DFT (r2SCAN) predicts that FeRu3Ga2 (space group Amm2) has a cell volume V of 160.4 Å³ and a number of formula units Z of 2.